Calculated properties

Task: estimate the N12 result for tetragonal YZrIn (I4mm, #107).
Answer: volume per atom 25 Å³/atom

Task: estimate the r2SCAN meta-GGA result for orthorhombic Cu₂Si (Cmcm, #63).
Answer: Cu 3d PDOS per atom integrated over occupied states 9.7, Cu 3d-band center vs. EF (occupied states) -4.07 eV, Si 3p PDOS per atom integrated over occupied states 3.2 and Si 3p-band center vs. EF (occupied states) -5.06 eV

Q: What does r²SCAN+rVV10 give for the (101) surface of monoclinic Cs₃SmP₂S₈ (P2₁/c, #14) (top layer Cs (out of CsS), then half a layer of S, S, S (out of CsS), S (out of CsS), 2 P (out of CsP₂S), CsS (out of CsP₂S), Cs (out of CsS), Sm, 2 S, Cs (out of CsS), 2 S, half a layer of S, S, S (out of CsS) and 2 S) (remark: 4f levels left out)?
A: The occupied surface-state level above the bulk VBM is 0.46 eV and the isotropic surface stress f (tensile positive) is 0.0 N/m.

Q: What does SOGGA give for rhombohedral K₃Na₃SbAs₂H₃ (R3, #146) (remark: doubtful: it includes the strain energy of another functional's geometry)?
A: The formation energy from the elements is -0.3 eV/atom.